Formula	Symmetry	System	Method	Remark	Formation energy [eV/atom]
W2MoTe2Se4	No. 38	-	r2SCAN+D4	-	-0.5
lutetium selenide Lu2Se3	No. 12	-	r2SCAN+rVV10	-	-2.0
ordered Ga0.5Al0.5N	No. 156	-	LDA	doubtful: it includes the strain energy of another functional's geometry	-1.3
Fe3Co4Si	P4/nmm	-	r²SCAN	-	-0.3
LaIrO3	Pnma	-	r²SCAN	-	-2.2
Li4InI5	I4/m	-	r2SCAN+rVV10	-	-1.1
InCu2Sb	P-6m2	-	GGA-PBEsol	-	0.0
CuGa2Si2As5	C2	-	HSE06	-	-0.2
Ra2LuNbO6	P63mc	-	r²SCAN	-	-3.2
tin sulfide Sn7S8	No. 225	-	r2SCAN+rVV10	-	-0.4
rhodium boride Rh2B3	No. 194	-	r²SCAN	-	-0.2
vanadium sulfide V3S4	No. 12	non-spin-polarized	r²SCAN	-	-1.1
NaRu(PO4)2	No. 148	-	r²SCAN	-	-1.9
magnesium nickel manganese fluoride Mg2Ni2MnF10	No. 136	-	r2SCAN+U	-	-3.0
Ge(SeO3)2	P21/c	-	GGA-PBE	-	-1.0
WI4F2	No. 12	-	r2SCAN+rVV10	-	-1.0